First-principles data

With r2SCAN, we obtain for the (001) surface of YTiRuSi2 in I-4m2 (ending in half a plane of Si over TiRu) a work function of 4.60 eV.

With r2SCAN, we obtain for Zr₅Ge₄(110) surface in #92 (terminated by Zr₅Ge₄ over 2 Ge) a work function of 4.23 eV.

With r2SCAN, we obtain for ScNi₂Al(100) surface in #225 (terminated by a half-occupied layer of Ni over ScAl) a work function of 4.26 eV.

Calculations on kagome iron germanide(10-10) surface (terminated by a half-occupied layer of FeGe over Ge) with r2SCAN yield a work function of 4.55 eV.

Calculations on alpha-pentatantalum trisilicide(101) surface (terminated by Ta over Si) with r2SCAN yield a work function of 4.07 eV.

With r2SCAN, we obtain for SmZn₂Al₂(101) surface in #139 (terminated by Zn over Al) a work function of 4.45 eV.

With r2SCAN+rVV10, we obtain for Ge₅AsTe₄(103) surface in #139 a work function of 4.77 eV.

With r2SCAN, we obtain for the (112) surface of HfGe2 in Pmmn a work function of 4.27 eV.

With r2SCAN, we obtain for LaPtGa(001) surface in #62 (terminated by Ga over Pt) a work function of 3.92 eV.

Calculations on the (023) surface of Pd13Si2 in P-1 with r2SCAN yield a work function of 5.01 eV.

Calculations on Hf₅CN₄(110) surface in #12 (slab thickness = 6.0 Å) with LDA yield a work function of 3.28 eV.

With PBEsol, we obtain for the (100) surface of V2HfMoO8 in Cmm2 (9.8 Å film) a work function of 4.97 eV.

With r2SCAN, we obtain for the (11-20) surface of Y4C2Te in R-3m (9.2 Å film) a work function of 3.18 eV.

Calculations on Co₂NiAl₄(11-20) surface in #160 (slab thickness = 6.8 Å) with HSE06 yield a work function of 4.20 eV.

Calculations on the (211) surface of ZrVMo in Imma with r2SCAN yield a work function of 3.78 eV.

With r2SCAN, we obtain for Ca₂Cu₂Si(110) surface in #15 a work function of 2.22 eV.

With r2SCAN, we obtain for Mg₂NiCu₃(0001) surface in #166 (terminated by a half-occupied layer of Mg over 3 Cu) a work function of 3.75 eV.

With vdW-DF-C09, we obtain for WCr₄(110) surface in #87 (slab thickness = 13.7 Å) a work function of 3.63 eV.

With r2SCAN, we obtain for FePd₄(121) surface in #87 a work function of 4.91 eV.

Calculations on Y₃Zr₂Sn₂Sb(011) surface in #63 with r2SCAN yield a work function of 3.50 eV.

With r2SCAN, we obtain for CrB-type manganese monoboride(001) surface (terminated by MnB over MnB) a work function of 4.51 eV.

With r2SCAN, we obtain for the (100) surface of Ir2HfIn in I4/mmm a work function of 4.36 eV.

Calculations on FeBe₂(210) surface in #227 with r2SCAN yield a work function of 4.42 eV.

Calculations on Zr₄Ir₂N(111) surface in #227 (terminated by Zr₃N over Ir) with r2SCAN yield a work function of 2.82 eV.